[r2SCAN meta-GGA] GaCrRhO6 in P42nm: Fermi-level spin polarization = 100 %
[r2SCAN meta-GGA] trigonal IrCrTlO6 in P312, No. 149: Fermi-level spin polarization = 100 %
[r2SCAN meta-GGA] tetragonal Mg5YCa4 in P4/mmm, No. 123: Fermi-level spin polarization = -3 %
[r2SCAN+rVV10] Ta5NbTe12 in C2/m: Fermi-level spin polarization = -5 %
[r2SCAN meta-GGA] monoclinic In2ZnCa8 in C2/m, No. 12: Fermi-level spin polarization = -51 %